DFT results

Q: What does DFT (LDA) give for InHg2CuSe4 [I-42m]?
A: The unit cell volume (16 atoms) is 408.7 Å³ and the volume per atom is 25.54 Å³.

Task: estimate the DFT (r2SCAN) result for Y2Sr2O5 [Cmcm].
Answer: unit cell volume 557.3 Å³ and number of atoms in the cell 36

Q: What does hybrid DFT (HSE06) give for NbNa3S2Se2 [Cmm2]?
A: The unit cell volume (Z = 2) is 695.8 Å³ and the volume per atom is 43.49 Å³.

Q: What does DFT (r2SCAN) give for Li4Mg [R-3m]?
A: The unit cell volume (hexagonal axes, 15 atoms) is 316.6 Å³.

Task: estimate the r2SCAN+rVV10 result for Zr4Pt7Zn5 [P-43m].
Answer: unit cell volume (Z = 1) 261.6 Å³ and volume per atom 16.35 Å³

Task: estimate the DFT (PBEsol) result for Sn2AuCo [P-3m1].
Answer: unit cell volume 75.84 Å³, number of formula units Z 1 and volume per atom 18.96 Å³

Task: estimate the PET-OMAD-S (machine-learned potential) result for Ga4V2Sc [I4/mmm].
Answer: unit cell volume (14 atoms) 210.7 Å³

Q: What does DFT (r2SCAN) give for CoLa3N [Pnma]?
A: The unit cell volume (20 atoms) is 471.2 Å³.

Q: What does DFT (PBEsol) give for Pd8Pt4Ti3Zr [I4/mmm]?
A: The unit cell volume is 475.7 Å³ and the number of formula units Z is 2.

Task: estimate the DFT (r2SCAN) result for Rb8Sr8BiV7O32 [P1].
Answer: unit cell volume 912.8 Å³ and number of formula units Z 1

Task: estimate the PET-OMat-S (machine-learned potential) result for Al2S3 [I41md].
Answer: unit cell volume 491.0 Å³ and number of atoms in the cell 20

Task: estimate the DFT (r2SCAN) result for antifluorite Be2Si.
Answer: unit cell volume (Z = 4) 147.6 Å³

Task: estimate the DFT (r2SCAN) result for WNiSr2O6 [P2_1/c].
Answer: unit cell volume (Z = 2) 244.0 Å³

Task: estimate the DFT (PBEsol) result for MoHf5C4 [P-3m1].
Answer: unit cell volume (10 atoms) 143.8 Å³

Task: estimate the r2SCAN+rVV10 result for ReTeS [F-43m].
Answer: unit cell volume (48 atoms) 1023 Å³

Task: estimate the PET-OMat-S (machine-learned potential) result for In5MnLa [P4/mmm].
Answer: unit cell volume (7 atoms) 177.9 Å³

Q: What does PET-OMAD-S (machine-learned potential) give for HgAg2GeS3Te [Cm]?
A: The unit cell volume (Z = 2) is 385.2 Å³.

Task: estimate the DFT (r2SCAN) result for GaInRb2As2O [Cm].
Answer: unit cell volume 366.6 Å³, number of formula units Z 2 and volume per atom 26.19 Å³

Task: estimate the DFT (r2SCAN) result for CrGePO [P4/nmm].
Answer: unit cell volume (8 atoms) 138.2 Å³ and volume per atom 17.27 Å³

Task: estimate the r2SCAN0 result for W2YbLiO8 [P2/c].
Answer: unit cell volume (Z = 2) 282.7 Å³

Task: estimate the AM05 result for PrO2 [Fm-3m].
Answer: unit cell volume 181.4 Å³ and number of formula units Z 4

Task: estimate the PBE0 result for Cs2AgSbCl6 double perovskite [Fm-3m].
Answer: unit cell volume 1257 Å³, number of atoms in the cell 40 and volume per atom 31.43 Å³

Task: estimate the PET-OMat-S (machine-learned potential) result for Co5Pt2Fe7 [P4/mmm].
Answer: unit cell volume 170.7 Å³, number of formula units Z 1 and volume per atom 12.20 Å³

Q: What does DFT (PBE) give for rutile SnO2 [P42/mnm]?
A: The unit cell volume is 74.97 Å³, the number of formula units Z is 2 and the volume per atom is 12.49 Å³.

Task: estimate the DFT (PBEsol) result for Ta2ZrC3 [P-3m1].
Answer: unit cell volume 68.86 Å³, number of formula units Z 1 and volume per atom 11.48 Å³

Task: estimate the SevenNet-l3i5 (machine-learned potential) result for Ta2WMo [Fm-3m].
Answer: unit cell volume (16 atoms) 271.7 Å³

Q: What does HISS give for Ga4Au3NiCa2 [P-4m2]?
A: The unit cell volume (Z = 1) is 194.6 Å³ and the volume per atom is 19.46 Å³.

Q: What does DFT (PBEsol) give for In4ScS6 [C2/m]?
A: The unit cell volume (22 atoms) is 488.0 Å³.

Task: estimate the RPBE result for SrCaCu3O5 [Imm2].
Answer: unit cell volume (20 atoms) 254.3 Å³

Q: What does r2SCAN+U give for FeBaSiO4 [Cc]?
A: The unit cell volume is 424.5 Å³, the number of atoms in the cell is 28 and the volume per atom is 15.16 Å³.

Q: What does DFT (r2SCAN) give for MgLiPO4 [Pnma]?
A: The unit cell volume is 278.9 Å³ and the number of formula units Z is 4.

Task: estimate the DFT (r2SCAN) result for Y3Pd2Zn [P4/mmm].
Answer: unit cell volume 130.6 Å³, number of atoms in the cell 6 and volume per atom 21.76 Å³